Simulation summary

Compound	Symmetry	Method	Remark	Total magnetic moment per formula unit [μB]
NaMnCrF6	No. 163	DFT-PBE	-	8.00
MnAg3Au2	No. 12	DFT (r2SCAN)	-	0.00
Li6TeS2	No. 189	HSEsol	-	0.00
Rb2CrS4	No. 12	DFT-PBE	-	0.00
LiTi2N	No. 194	DFT (r2SCAN)	-	0.00
SrCaYCu2Si2S	No. 160	DFT (r2SCAN)	-	0.00
MnBr3	No. 144	r²SCAN+rVV10	-	4.0
NdFeGe3	No. 107	DFT (r2SCAN)	4f moments left out	1.0